Bi3In5O12 [Ia-3d] by r²SCAN => electron density of states mass 7.8 m_e, effective density of conduction states at 300 K 5.5e+20 per cm³, distance to the next conduction band 0.00 eV, hole mass 3.6 m_e, hole density of states mass 4.4 m_e, effective density of valence states at 300 K 2.3e+20 per cm³
Ag1 In2 Y2 [C2/m] by r²SCAN => bulk modulus 68 GPa
Ca1 La1 P1 Te1 [R3m], (11-20)-oriented surface, 6.5 Å slab by HSE => surface ionization energy 4.0 eV
Al1 Be3 H9 [Cc] by r²SCAN => volume 8 Å³ per atom
W4Cr9 [R-3m] by MACE-MPA-0 (machine-learned potential) => volume 13 Å³ per atom
Bi1 In1 Te1 [Pnma] by r2SCAN+rVV10 and r2SCAN => mean longitudinal polar phonon 17 meV
Sn3TeSeS [P21/m], holes by r2SCAN+SOC (remark: The undoped crystal's own electrons and holes change the coefficient by 10 μV/K or more up to 10¹⁹ per cm³ at 600 K and up to 10¹⁹ at 900 K, and the second set's often at heavier doping and lower temperature too. Those values, of which some even have their sign reversed, hang on the gap, and on giving electrons and holes the same relaxation time. r2SCAN usually makes a gap too narrow. HSE06 gives these bands a gap of 0.54 eV) => highest power factor over relaxation time (300 K) 8.2 ×10¹⁰ W/(m K² s), highest power factor over relaxation time (600 K) 18 ×10¹⁰ W/(m K² s), highest power factor over relaxation time (900 K) 27 ×10¹⁰ W/(m K² s)
Hf1 Se1 Ti2 [Cmcm] by r²SCAN => nearest neighbours (Ti–Se) 2.59 Å, nearest neighbours (Hf–Se) 2.76 Å
Zr3Pd4Si4 [Immm] by r²SCAN => bulk modulus 174 GPa
Ge1 O4 Sr2 [I4/mmm] by r2SCAN+SOC => valence spin splitting 0.00 meV, valence spin splitting coefficient α 0.00 eV Å, conduction spin splitting 0.00 meV, conduction spin splitting coefficient α 0.00 eV Å
Ba3 Ge2 Mg1 O8 [P-3m1] by r2SCAN shifted to the HSE06 gap => refractive index at 589 nm (across c) 1.83, refractive index at 589 nm (along c) 1.88
(GaxAl1−x)2O3 (x = 0.25) [R-3c], random substitutional alloy by r²SCAN => volume 9 Å³ per atom